Simulation summary

MgSb₄Se₇ (P3̄m1), temperature: 900, bands: hse06, carriers: holes, doping: 19; phonons at Γ and the response to a field (r2SCAN+rVV10); static relative permittivity supplied to AMSET 88.1; effective polar optical phonon energy ħω_po 23 meV
Mg₂GaPN₄ (Pmn2₁); phonons at Γ and the response to a field (r2SCAN); static relative permittivity supplied to AMSET 8.7; effective polar optical phonon energy ħω_po 91 meV
Ag3Au3Ta2Te8 (R3m), temperature: 300, bands: hse06, carriers: holes, doping: 19; phonons at Γ and the response to a field (r2SCAN+rVV10); static relative permittivity supplied to AMSET 8.7; effective polar optical phonon energy ħω_po 11 meV
Cd2SiS4 (I-42m); phonons at Γ and the response to a field (r2SCAN); static relative permittivity supplied to AMSET 8.6; effective polar optical phonon energy ħω_po 26 meV
AgZn₂BO₄ (I4̄2m); phonons at Γ and the response to a field (r2SCAN); static relative permittivity supplied to AMSET 10.3; effective polar optical phonon energy ħω_po 62 meV
CaZrN₂ (R3̄m); phonons at Γ and the response to a field (r2SCAN); static relative permittivity supplied to AMSET 77.7; effective polar optical phonon energy ħω_po 72 meV
AgCd₂AlS₄ (I4̄2m); phonons at Γ and the response to a field (r2SCAN); static relative permittivity supplied to AMSET 8.5; effective polar optical phonon energy ħω_po 34 meV
ZrRuOsSi (P4/nmm), temperature: 300, bands: hse06, carriers: holes, doping: 19; phonons at Γ and the response to a field (r2SCAN); static relative permittivity supplied to AMSET 55.3; effective polar optical phonon energy ħω_po 38 meV
Cu₃SnP₇ (P2₁/m), temperature: 600, bands: hse06, carriers: electrons, doping: 19; phonons at Γ and the response to a field (r2SCAN); static relative permittivity supplied to AMSET 18.0; effective polar optical phonon energy ħω_po 14 meV
chalcopyrite MgSnSb₂, temperature: 600, bands: hse06, carriers: holes, doping: 19; phonons at Γ and the response to a field (r2SCAN+rVV10); static relative permittivity supplied to AMSET 13.6; effective polar optical phonon energy ħω_po 24 meV
Ba₂AuP (I4₁/amd); phonons at Γ and the response to a field (r2SCAN+rVV10); static relative permittivity supplied to AMSET 19.3; effective polar optical phonon energy ħω_po 23 meV
Ag₃CuSi₂Te₆ (P1); phonons at Γ and the response to a field (r2SCAN+rVV10); static relative permittivity supplied to AMSET 14.0; effective polar optical phonon energy ħω_po 20 meV